Computed values

DFT (r2SCAN) gives scandium oxysulphide (P$\bar{3}$m1) a Fröhlich coupling constant α for electrons of 1.51, an electron polaron binding energy E$_p$ of 105 meV, an electron effective mass including polaronic renormalisation of 1.1 mₑ, a Fröhlich electron-phonon coupling parameter for holes of 1.73 and a polaronic binding energy of a hole of 120 meV.

DFT (r2SCAN) gives CuRhZr (Cmcm) (remark: metallic, and in good metals electrons carry most of the heat) a K/μ of 3.15, a v$_l$ of 5.19 km s⁻¹, a transverse acoustic velocity of 2.45 km s⁻¹, an average sound velocity of 2.76 km s⁻¹, a Debye temp. of 325 K and a minimum lattice thermal conductivity of 0.88 W/(m·K).

DFT (r2SCAN) predicts that AuMg$_3$Ba (P2$_1$/m) has an elastic modulus c$_{46}$ of -5.5 GPa.

DFT (r2SCAN) gives InPt$_2$Sc$_6$ (Immm) a bare plasma frequency ω$_{pl}$ of 1.36 eV, an RMS Fermi velocity of 1.37 ×10⁵ m/s, a ρλ of 40.4 ×10⁻¹⁶ Ω m², a lowest Drude plasma frequency of 1.28 eV, a plasma frequency along the direction where it is highest of 1.39 eV and a product of bulk resistivity and mean free path (ρ$_{0λ}$) along the optimal axis of 38.4 ×10⁻¹⁶ Ω m².

hybrid DFT (HSE06) gives ZrFeF$_6$ (P$\bar{1}$) a calculated smallest direct band-gap energy E$_g$,dir of 3.94 eV.

r²SCAN+rVV10 predicts that Fd-3m Ge(110) on Cmcm BaCu4S3(011) has a work of separation of 1.17 J/m², a shortest nearest-neighbor distance across the interface of 2.28 Å and an interface dipole barrier of 0.73 eV.

r²SCAN+rVV10 predicts that C$_{18}$H$_{12}$CuS$_{12}$ (P$\bar{1}$) has a bare plasma frequency ω$_{pl}$ of 0.91 eV, an RMS Fermi velocity of 2.51 ×10⁵ m/s, a ρλ of 157 ×10⁻¹⁶ Ω m², a lowest Drude plasma frequency of 0.48 eV, a plasma frequency along the direction where it is highest of 1.35 eV and a product of bulk resistivity and mean free path (ρ$_{0λ}$) along the optimal axis of 76.5 ×10⁻¹⁶ Ω m².

DFT (PBEsol) gives lead diselenide (I4/mcm) (uniaxial [100] strain of -1.5%) (remark: without LO-TO splitting) a highest phonon wavenumber at q = 0 (without LO–TO splitting) of 259 cm^-1.

hybrid DFT (HSE06) predicts that cadmium aluminum oxide (R$\bar{3}$) has a calculated smallest direct band-gap energy E$_g$,dir of 4.54 eV.

DFT (r2SCAN) predicts that Co$_3$VSc$_2$ (R$\bar{3}$m) has an electron–phonon coupling constant λ of 0.30, a proportion of the total e-ph coupling strength λ carried by the three lowest-lying branches of 20 %, a superconducting critical temperature T$_c$ of 0.00 K, a T$_c$ (anisotropic) of 0.00 K, a phonon-enhanced Sommerfeld coefficient of 13 mJ/(K² mol of formula units) and an electronic density of states N(E$_F$) for both spin directions of 0.68 per eV per atom.

r²SCAN with HSE06 band edges predicts that a vacant strontium site (Va$_{Sr}$) in SrZn$_2$As$_2$O$_8$ (P2$_1$/c) (remark: further charges may be stable) has an emission FWHM at 300 K for electron capture in charge state -1 of 0.71 eV.

DFT (r2SCAN) predicts that GaLa$_8$Ge$_5$ (I$\bar{4}$) has a lanthanum 5d occupation number per atom of 2.0, a normalized first moment of the occupied La 5d projected density of states about E$_F$ of -1.62 eV, a lanthanum 4f occupation number per atom of 0.1, a normalized first moment of the occupied La 4f projected density of states about E$_F$ of -0.91 eV, a gallium 4s occupation number per atom of 1.3 and a normalized first moment of the occupied Ga 4s projected density of states about E$_F$ of -5.48 eV.

r²SCAN+rVV10 gives C$_{14}$H$_9$ClN$_2$O$_2$ (P2$_1$) a mean C Bader volume of 9.9 Å3, a mean H Bader volume of 6.0 Å3, a mean O Bader volume of 15.6 Å3, a mean N Bader volume of 15.2 Å3 and a mean Cl Bader volume of 29.4 Å3.

DFT (r2SCAN) predicts that Pt$_8$Ta (I4/mmm) has a tantalum 5d occupation number per atom of 3.7, a normalized first moment of the occupied Ta 5d projected density of states about E$_F$ of -4.12 eV, a platinum 5d occupation number per atom of 8.9 and a normalized first moment of the occupied Pt 5d projected density of states about E$_F$ of -3.61 eV.

DFT (PBEsol) predicts that Ca$_4$P$_2$ClBr (P2/m) has an atomic volume of 25.4 Å³/atom.

DFT (r2SCAN) gives IrRhB (Fdd2) a volume magnetization μ$_{0M}$ of 0.085 T and a spin polarisation at the Fermi level of -7 %.